Simulation summary

the Cu<sub>2</sub>HgGeTe<sub>2</sub>Se<sub>2</sub>(0 0 1) surface (space group C2) (terminated by half a plane of Hg over Te) was studied in r2SCAN+rVV10, where its isotropic part of the surface stress tensor (positive for tension) equals 0.3 N/m.